First-principles data

| formula | symmetry | theory | bulk modulus B [GPa] |
|---|---|---|---|
| BaPtSn | C2/m | r2SCAN | 37 |